Calculated properties

Within RPBE against the same structure relaxed again, β-Li3Sb (compare: structure) is found to have a RPBE energy above the lower-energy polymorph in the attempt's report of 6 meV per atom.